Calculated properties

Task: estimate the GGA-PBEsol result for trigonal CdZnS$_{2}$ in P3m1.
Answer: volume of the conventional unit cell 87.72 Å³ and number of atoms in the cell 4

Q: What does PBE+D3(BJ) give for tetragonal LaOBiS$_{2}$ in P4/nmm?
A: The volume of the conventional unit cell is 224.9 Å³ and the number of formula units Z is 2.

Task: estimate the GGA-PBEsol result for monoclinic Au$_{2}$HgSnTeSe$_{3}$ in Cm.
Answer: volume of the conventional unit cell 448.1 Å³ and number of atoms in the cell 16

Q: What does GGA-PBEsol give for monoclinic InGa$_{2}$AlP$_{4}$ in Pm?
A: The volume of the conventional unit cell is 171.2 Å³ and the number of atoms in the cell is 8.

Q: What does GGA-PBE give for hexagonal Ge$_{3}$Sn$_{3}$N$_{8}$ in P-6?
A: The volume of the conventional unit cell is 206.0 Å³ and the number of formula units Z is 1.

Task: estimate the LAK result for rock-salt VO in Fm-3m.
Answer: volume of the conventional unit cell 81.60 Å³ and number of atoms in the cell 8

Task: estimate the HSE06 result for SrCaY4O8 in F-43m.
Answer: volume of the conventional unit cell 906.3 Å³ and number of formula units Z 4

Task: estimate the AM05 result for GaIn3N4 in P-43m.
Answer: volume of the conventional unit cell 115.1 Å³ and number of atoms in the cell 8

Task: estimate the r²SCAN result for trigonal ScHf$_{3}$N$_{2}$ in P-3m1.
Answer: volume of the conventional unit cell (Z = 2) 187.3 Å³

Task: estimate the r²SCAN+U result for cubic Cu$_{3}$Ta$_{4}$O$_{12}$ in Im-3.
Answer: volume of the conventional unit cell (38 atoms) 434.0 Å³

Task: estimate the PET-OMat-S (machine-learned potential) result for rhombohedral Co$_{2}$PdNi$_{4}$ in R-3m.
Answer: volume of the conventional unit cell (hexagonal axes, Z = 3) 243.0 Å³ and volume per atom 11.57 Å³

Q: What does r²SCAN give for rhombohedral Ca$_{3}$Ru in R-3m?
A: The volume of the conventional unit cell (hexagonal axes) is 1734 Å³ and the number of atoms in the cell is 48.

Task: estimate the TPSS result for rhombohedral C$_{3}$Si in R3m.
Answer: volume of the conventional unit cell (hexagonal axes) 98.06 Å³ and number of formula units Z 3

Q: What does GGA-PBE give for HfTaNbTiO8 in Cmm2?
A: The volume of the conventional unit cell is 288.0 Å³ and the number of atoms in the cell is 24.

Task: estimate the GGA-PBEsol result for trigonal In$_{2}$AlAsSb$_{2}$ in P3m1.
Answer: volume of the conventional unit cell (6 atoms) 183.2 Å³

Task: estimate the r²SCAN+rVV10 result for TiTa4Se6S2 in P63/mmc.
Answer: volume of the conventional unit cell 524.9 Å³ and number of atoms in the cell 26

Q: What does PET-OMAD-S+D3(BJ) (machine-learned potential) give for trigonal Cd$_{2}$SCl$_{2}$ in P-3m1?
A: The volume of the conventional unit cell is 107.6 Å³, the number of atoms in the cell is 5 and the volume per atom is 21.51 Å³.

Q: What does r²SCAN give for tetragonal Ba$_{12}$Al$_{2}$Zn in I4/m?
A: The volume of the conventional unit cell is 1565 Å³, the number of formula units Z is 2 and the volume per atom is 52.16 Å³.

Task: estimate the HSE06 result for HfPd8 in I4/mmm.
Answer: volume of the conventional unit cell (18 atoms) 276.7 Å³

Q: What does r²SCAN+D3(BJ) give for monoclinic GeAs in C2/m?
A: The volume of the conventional unit cell is 563.0 Å³ and the number of atoms in the cell is 24.

Task: estimate the r²SCAN result for monoclinic Ag$_{5}$AuSn$_{2}$ in Pm.
Answer: volume of the conventional unit cell 150.7 Å³, number of formula units Z 1 and volume per atom 18.84 Å³

Task: estimate the r²SCAN result for orthorhombic TbNiGe in Pnma.
Answer: volume of the conventional unit cell 212.3 Å³ and number of formula units Z 4

Q: What does MACE-MPA-0+D3(BJ) (machine-learned potential) give for orthorhombic Ca$_{3}$LaNP$_{2}$ in Immm?
A: The volume of the conventional unit cell (Z = 2) is 324.7 Å³.

Q: What does WC give for hexagonal HfTiB$_{4}$ in P6/mmm?
A: The volume of the conventional unit cell (6 atoms) is 54.48 Å³ and the volume per atom is 9.080 Å³.

Task: estimate the LDA result for tetragonal Ba$_{2}$TiO$_{4}$ in I4/mmm.
Answer: volume of the conventional unit cell (Z = 2) 203.7 Å³ and volume per atom 14.55 Å³

Q: What does HSE12+SOC give for monoclinic MgHg$_{3}$S$_{2}$Te$_{2}$ in Cm?
A: The volume of the conventional unit cell is 472.5 Å³ and the number of atoms in the cell is 16.

Q: What does r²SCAN give for CuTeS in P213?
A: The volume of the conventional unit cell is 242.0 Å³ and the number of atoms in the cell is 12.

Q: What does r²SCAN+D3(BJ) give for triclinic C$_{6}$H$_{3}$I$_{2}$NSe$_{3}$ in P-1?
A: The volume of the conventional unit cell is 546.1 Å³ and the number of atoms in the cell is 30.

Q: What does rev-vdW-DF2 give for trigonal Ag$_{2}$PbBiI in P3m1?
A: The volume of the conventional unit cell is 155.4 Å³ and the number of formula units Z is 1.

Task: estimate the r²SCAN result for trigonal Tl$_{6}$ZrSi$_{2}$F$_{18}$ in P-31m.
Answer: volume of the conventional unit cell (27 atoms) 429.8 Å³ and volume per atom 15.92 Å³

Task: estimate the r²SCAN+U result for orthorhombic RbFe$_{2}$OF$_{5}$ in Imma.
Answer: volume of the conventional unit cell (Z = 4) 559.8 Å³

Task: estimate the GGA-PBEsol result for hexagonal diamond Sn in P63/mmc.
Answer: volume of the conventional unit cell (4 atoms) 139.4 Å³ and volume per atom 34.84 Å³